DFT results

Task: estimate the r²SCAN+rVV10 result for an AgMg(110)/Ta2B(101) (CuAl2 type) stack.
Answer: work of separation 2.82 J/m², work of adhesion (at most twice the metal's surface energy) 2.18 J/m², contact angle 0 degrees and spacing 2.07 Å